[r2SCAN+rVV10 with HSE06 band edges] BaIn2Se4 (Fddd), In on Se's site, site 32h at 0.02 0.09 0.75 (remark: further charges may be stable): ZPL (e⁻ capture at q = +2) = 1.92 eV, average phonon energy ⟨ħω⟩ for electron trapping at a defect of charge +2 = 15 meV, emission peak energy for radiative electron capture in charge state +2 = 1.51 eV
[r2SCAN] LaNi4B (P6/mmm), (10-10) surface, ending in La2Ni2 over NiB and, on the other side, ending in NiB over 4 Ni: average surface energy = 1.86 J/m^2, average isotropic surface stress (positive = tensile) = 2.1 N/m
[r2SCAN+rVV10 shifted to the HSE06 gap] Br6CsLiTe (P312, No. 149): RI (long-wavelength limit) = 2.06, electronic part of the relative permittivity (εel) = 4.25, refractive index at 589 nm = 2.23, birefringence in the long-wavelength limit = 0.034, refractive-index anisotropy at 589 nm = 0.059, Abbe value = 7.3
[r2SCAN and HSE06] BaFMnP (P4/nmm, No. 129): highest longitudinal-optic (LO) polar mode frequency = 365 cm-1
[r2SCAN+U] AgPuF6 (P-31c): net magnetization = 0.24 T
[r2SCAN+rVV10] As2CaCs2Yb (P-4m2, No. 115): CIELAB lightness = 56, CIELAB a* = -1, color parameter b* = -9, C* (CIELAB color) = 9
[PBEsol] In2AlPAs2 (Pm): strong optical absorption onset E_onset at 10 μm⁻¹ = 1.912 eV, reflectance R at λ = 589 nm = 40.53 %, refractive index at 589 nm = 4.317, imaginary part of the refractive index at 589 nm = 0.875, refractive index at 193 nm = 1.020, imaginary part of the refractive index at 193 nm = 2.437
[PBEsol] Cs3RbS2 (P-4m2, No. 115), neutral Cs vacancy (site 3 of 3), 24-atom cell: calculated widest gap in the density of states around EF = 2.026 eV, calculated HOMO-LUMO gap = 0.000 eV